DFT results

* ErCrCoSi2 [Cmme]: DFT-r2SCAN cell volume 309.6 Å³, number of formula units Z 4
* SrGa4 [I4/mmm]: DFT-r2SCAN cell volume (Z = 2) 209.3 Å³
* CuCoP [P4/nmm]: SOGGA cell volume 68.46 Å³, number of formula units Z 2
* Ba2SiS4 [P21/m]: r2SCAN+SOC cell volume (Z = 2) 382.7 Å³, volume per atom 27.33 Å³
* NaMn3Cl8 [C2/m]: r2SCANh cell volume (Z = 2) 584.2 Å³
* sulvanite copper niobium selenide: DFT-r2SCAN cell volume (Z = 1) 181.6 Å³
* Cu2Al [P4/nmm]: AM05 cell volume (Z = 2) 79.21 Å³, volume per atom 13.20 Å³
* Pb2Zn3S2Se3 [R3m]: DFT-PBEsol cell volume (hexagonal axes, Z = 3) 786.7 Å³, volume per atom 26.22 Å³